- BaCoF4 [Cmc21]: GGA-PBE M_tot per f.u. 0.00 μ_B
- Ca4Cr6O16Re [C2]: PBE+U (remark: another spin order may be lower) net magnetic moment 1.00 μB per formula unit
- B16BiCa7O48Zr8 [P-1]: PBE0 (remark: the magnetic order is undecided) total magnetic moment 1.00 μB per formula unit
- FeN2Pb2 [I4/mmm]: GGA-PBEsol (remark: not the ground state) net moment 3.22 μB/formula unit
- Co3Nb2O8 [P-1]: r²SCAN (remark: doubtful: two programs disagree under PBEsol; another spin order may be lower) total spin moment 9.00 μB per formula unit
- příbramite (CuSbSe2) [Pnma]: r2SCAN+D4 total moment μ_tot 0.00 μB per formula unit
- KLaRhH6 [Pmmm]: r2SCAN+rVV10 total magnetic moment per formula unit 0.00 μB
- BiO4Sc [Cmmm]: r²SCAN magnetic moment 0.00 μB/formula unit
- Fe2S3Se [Pmn21]: r2SCAN+rVV10 total magnetic moment per formula unit 0.00 μB
- BrCdCl4Cs3 [I4/mcm]: r2SCAN+rVV10 total magnetic moment 0.00 μB/formula unit
- La29As24Te4Se3 [I4/mmm]: r2SCAN+rVV10 net moment per formula unit 0.00 μB
- Al6As2Co5Fe [Cm]: r²SCAN total magnetic moment per formula unit 0.00 μB